First-principles data

CaPdCuGe$_{2}$ in I$\bar{4}$m2 by DFT (r2SCAN) → rigidity modulus 35.4 GPa, tensile modulus 94.2 GPa, Poisson ratio 0.33, density 6.53 g cm⁻³, bulk modulus 91.7 GPa, universal anisotropy factor A$_{U}$ 0.33
AgInTe$_{2}$ in Pna2$_{1}$ by r2SCAN+rVV10 shifted to the HSE06 gap → real part of the refractive index for E ∥ a at 589 nm 3.33, refractive index along the b axis at 589 nm 3.34, refractive index n in the crystallographic c direction at λ = 589 nm 3.30; vs observed: AgInTe2 (chalcopyrite, I-42d): refractive index 3.4